Compound	Symmetry	Functional	Result
cubic Hg₃CdTe₄ (mercury cadmium telluride)	P4̄3m, no. 215	r2SCAN+rVV10	shear modulus 13 GPa; Young's modulus 36 GPa
In2SiSeS2	P-1	r2SCAN+rVV10	shear modulus 9.6 GPa; Young's modulus 24.7 GPa; Poisson ratio 0.29; density 4.30 g/cm³; hydrostatic bulk modulus 19.4 GPa; universal anisotropy index 2.8
orthorhombic CdAsP	I2₁2₁2₁, no. 24	r2SCAN	shear modulus 25 GPa; Young's modulus 64 GPa
monoclinic Nb₂Rh₄Zn₃ intermetallic	C2/m, no. 12	r2SCAN	shear modulus 66.6 GPa; Young's modulus 180 GPa; Poisson ratio 0.35; density 10.1 g/cm³; hydrostatic bulk modulus 201 GPa; universal anisotropy index 1.4
orthorhombic SrLaGaGe (strontium lanthanum gallium germanide)	Amm2, no. 38	r2SCAN	shear modulus 32.2 GPa; Young's modulus 79.1 GPa; Poisson ratio 0.23; density 5.38 g/cm³; hydrostatic bulk modulus 48.3 GPa; universal anisotropy index 0.34
C6H14ClNO6	P21	r2SCAN+rVV10	shear modulus 7.2 GPa; Young's modulus 18.6 GPa; Poisson ratio 0.29; density 1.59 g/cm³; hydrostatic bulk modulus 14.3 GPa; universal anisotropy index 0.67
triclinic CsPrC₂O₆	P1̄, no. 2	r2SCAN+rVV10	shear modulus 21 GPa; Young's modulus 56 GPa
orthorhombic Ti₃SnO₈ (titanium tin oxide)	Immm, no. 71	r2SCAN+rVV10	shear modulus 110 GPa; Young's modulus 284 GPa
tetragonal Sr₂LaY intermetallic	P4mm, no. 99	r2SCAN	shear modulus 10.6 GPa; Young's modulus 26.9 GPa; Poisson ratio 0.26; density 3.72 g/cm³; hydrostatic bulk modulus 19.0 GPa; universal anisotropy index 0.99
hexagonal CsTi₃GeBi₄	P6/mmm, no. 191	r2SCAN	shear modulus 15 GPa; Young's modulus 38 GPa
hexagonal Ti₂IrGa₃ intermetallic	P6₃/mmc, no. 194	r2SCAN	shear modulus 64 GPa; Young's modulus 168 GPa
tetragonal Sr₂Ir₃PdSn₄ intermetallic	P4̄m2, no. 115	r2SCAN	shear modulus 16.2 GPa; Young's modulus 46.2 GPa; Poisson ratio 0.43; density 9.80 g/cm³; hydrostatic bulk modulus 106 GPa; universal anisotropy index 1.3